When KLuTe2 [R-3m] is calculated with r2SCAN+SOC, the hole-band spin splitting is 0.00 meV, the spin-splitting coefficient α_VB is 0.00 eV Å, the spin-splitting energy ΔE (CB) is 0.00 meV and the conduction band spin splitting parameter α_c is 0.00 eV Å. When AgAlSSe [Cc, No. 9] is calculated with MACE-MPA-0 (machine-learned potential), the θ_D from the mean sound velocity is 231.6 K. When CsCl-type ITl is calculated with r2SCAN+rVV10, the avg. Bader vol. (Tl) is 30.9 Å³ and the avg. Bader vol. (I) is 42.4 Å³. When a L21 Co2FeAl (111)/rhombohedral Ti5Al2C3 (0001) stack is calculated with r2SCAN+rVV10, the ideal work of separation is 4.65 J m-2, the minimum atom–atom distance between film and substrate is 2.36 Å and the work function of Co2FeAl minus that of Ti5Al2C3 is -0.27 eV. When Li4RhSiO6 [C2] is calculated with r²SCAN, the T_C is 18 K, the mean-field ordering temperature is 31 K, the Curie-Weiss temperature θ_CW is 31 K, the magnon energy bandwidth is 30 meV, the D_sw is 35 meV Å² and the exchange stiffness constant is 0.14 pJ/m. We ran MACE-MPA-0 (machine-learned potential) on AlLiO6PbSn [R3, No. 146] and found that its cell volume per atom is 11.7 A^3/atom. When Al3Fe5 [Im-3m, No. 229] is calculated with r²SCAN, the calculated band gap E_g is 0.00 eV. We ran r2SCAN+rVV10 with HSE06 band edges on the Te_Br defect in Br3InK [P-3, No. 147] (site 6g at 0.09 0.39 0.12) and found that its 0–0 transition energy for electron capture starting from charge state 0 is 1.32 eV, its relaxation energy for electron capture in charge state 0 is 0.65 eV, its average phonon energy for electron capture in charge state 0 is 15 meV, its lower bound on the Huang–Rhys factor S for electron capture in charge state 0 is 43.5, its classical CC-diagram barrier to nonradiative electron trapping by a defect of charge 0 is 0.17 eV and its luminescence band maximum for radiative capture of an electron by the defect with charge 0 is 0.67 eV. When electron carriers in O4TiZn2 [Fd-3m, No. 227] is calculated with r2SCAN+SOC, the largest ratio of power factor to scattering time at 300 K is 33 ×10¹⁰ W/(m K² s), the largest ratio of power factor to scattering time at 600 K is 38 ×10¹⁰ W/(m K² s) and the largest ratio of power factor to scattering time at 900 K is 37 ×10¹⁰ W/(m K² s). When SnYZn [P6_3/mmc, No. 194] is calculated with HSE06+SOC, the Seebeck coefficient at zero doping and 600 K with 1/τ(E) ∝ DOS(E) is -12 μV K⁻¹ and the Seebeck coefficient at zero doping and 900 K with 1/τ(E) ∝ DOS(E) is -11 μV K⁻¹. When scheelite-type HfSiO4 [I41/a] is calculated with GW (G0W0 from r2SCAN), the calculated band gap E_g is 7.55 eV. Experiment gives HfSiO4 (amorphous) a band gap of 6.0 eV. When Au4Ba2BiSb3 [P-4m2, No. 115] is calculated with r2SCAN+rVV10, the absorptive part ε_2 of the interband dielectric function averaged from 800 to 2500 nm is 19. We ran r²SCAN on AsB2LiO6 [R-3, No. 148] and found that its electron effective mass in the ab plane is 0.82 m_e and its electron effective mass along [001] is 2.1 m_e. When BaGaAlO4 [C2] is calculated with r²SCAN (remark: signs depend on the cell's orientation), the SHG tensor component d23 is 1.13 pm/V, the SHG tensor component d22 is -0.53 pm/V, the SHG tensor component d16 is -0.45 pm/V and the SHG tensor component d14 is -0.36 pm/V. When Al5Sb3Se3 [Pmm2] is calculated with PBEsol, the calculated minimum direct band gap is 0.653 eV. We ran vdW-DF2 on Hf2S8TaZr [P3m1, No. 156] and found that its cell volume per atom is 23.8 A^3/atom.